| Formula | Space group | System | Method | Remark | Result | experiment |
|---|---|---|---|---|---|---|
| fluorite-type PtAl2 | - | pressure: 3 GPa | PBEsol | - | lattice constant a 5.856 Å; mass per unit volume 8.236 g/cm³; average distance from each atom to its closest neighbor 2.536 Å; distance from platinum to the closest atom in its first coordination shell 2.536 Å; maximum distance from Pt to its first-shell neighbors 2.536 Å; (V − V0)/V0 -2.047 % | PtAl2 (Fm-3m) at ambient pressure: density = 7.963 g/cm³ (X-ray); PtAl2 (cubic, Fm-3m) at ambient pressure: a = 5.922 Å |
| cubic CoSe2 | - | - | PBEsol | - | K0 130 GPa | - |
| HfTi2N3 (hafnium titanium nitride) | I4/mmm | - | PBEsol | - | elastic tensor component C33 571.4 GPa; elastic tensor component C44 146.1 GPa; direction-averaged Drude plasma frequency 6.709 eV; free-carrier plasma energy in the ab plane 7.771 eV; Drude plasma frequency for light polarized along c 3.777 eV; ρ0λ averaged over transport directions 7.893 10⁻¹⁶ Ω m² | - |
| CoNi3Ge2Si2 | Pm | (001) plane strained biaxially by +1.5% | PBE | - | calculated band gap Eg 0.0 eV | - |
| ZrMnNi2 | Fm-3m | - | r²SCAN | - | modulus of rigidity (G) 40 GPa; Young's modulus E 110 GPa | - |
| Mg2ZnTe3 (magnesium zinc telluride) | I-4m2 | - | LAK | - | formation enthalpy -0.8 eV per atom | - |
| KCr2F6 (potassium chromium fluoride) | C2/c | - | r2SCAN+U | - | net spin moment 0.0 μB/atom | - |
| Al4PAs2Sb | Pm | under uniaxial strain of +2.4% in the [001] direction | PBEsol | - | energy relative to the unstrained structure 4.124 meV per atom; applied uniaxial stress (σ > 0 for tension) 2.314 GPa | - |
| LiLa4CoO8 (lithium lanthanum cobalt oxide) | C2/m | - | r2SCAN+U | - | mass per unit volume 6.90 g/cm³ | - |
| wurtzite BeTe | - | - | PBEsol | doubtful | conduction-band effective mass 0.35 m₀ | - |
| RaBa3Ta2O9 (radium barium tantalum oxide) | P-3c1 | - | r2SCAN+rVV10 | - | volume 17 Å3/atom | - |
| F/Ge1Si1/F stack at −2.5% strain and 6E12 holes/cm² | - | - | LDA (rigid bands) | - | Stark-effect gap shift ΔEg 62 meV | - |
| SnMo2F8 (tin molybdenum fluoride) | Cm | - | r2SCAN+U | - | mass per unit volume 3.83 g/cm³; energy above the convex hull of competing phases 23 meV per atom | - |
| Mg4ZnO5 (magnesium zinc oxide) | C2/m | - | r²SCAN | - | calculated direct gap Eg^dir 4.76 eV | - |
| intermetallic CoTi2 | Fm-3m | - | PW91 | - | density of states within about 0.2 eV of the Fermi energy 0.948 states/eV per atom; mean carrier speed at the Fermi energy 2.813 10⁵ m/s | - |
| NbPtAu | Pmmn | - | PBEsol | - | calculated band gap Eg 0.0 eV | - |